[r²SCAN+rVV10] K3Au3P2 in No. 166: net magnetic moment = 0.00 μB/formula unit
[DFT-r2SCAN] BiPtS in No. 198: M_tot per f.u. = 0.00 μB
[DFT-r2SCAN] Ca2AuBi in No. 11: net magnetic moment = 0.00 μB/formula unit
[BEEF-vdW] NdInOSe2 in No. 129 (remark: another spin order may be lower): net magnetic moment = 3.0 μB/formula unit